First-principles data

We ran DFT-r2SCAN on amorphous Si93Zr7 oxynitride with 20% N (remark: a learned potential made the glass) and found that its static dielectric constant is 5.33.

When WNi₈ [I4/mmm] is calculated with r2SCAN+rVV10, the net magnetic moment is 0.2 μB/atom.